First-principles data

Au5Ag4 (I4/mmm), (100) surface, 4.3 Å film by PET-OMat-S (machine-learned potential) => surface energy σ 1.0 J/m^2
NiHfF6 (R-3), (01-12) surface by r2SCAN+U => surface energy σ 0.5 J/m^2
Ca2NiCoN2(001) surface (#136) by PBEsol => surface energy σ 1.4 J/m^2
Al4SnSb2Te(101) surface (#121) by r2SCAN+rVV10 => surface energy σ 0.8 J/m^2
NbW2Mo4(110) surface (#107), 11.1 Å thick by r2SCAN => surface energy σ 3.1 J/m^2
Nb5TcNi2B6 (Cm), (310) surface, no spin by PBEsol => surface energy σ 3.2 J/m^2
PrRh6P4 (P-6), (20-21) surface by r2SCAN => surface energy σ 1.3 J/m^2
orthorhombic Ag2SO4(010) surface (#70), top layer 2 O, then Ag by r2SCAN => surface energy σ 0.4 J/m^2